Simulation summary

Ti4TaAl5 (P4/mmm, tetragonal), indium-for-aluminum substitution (site 2 of 3), 1 of 20 replaced; PET-OMAD-S (machine-learned potential); substitutional energy 0.7 eV